Computed values

compound; space group; theory; result
cubic perovskite CdTiO3; Pm-3m; PET-OMat-S (machine-learned potential); "cell volume 58.79 Å³; number of atoms in the cell 5; volume per atom 11.76 Å³"
Ru4CuAl5; P4/mmm; PBEsol; volume of the unit cell (10 atoms) 131.4 Å³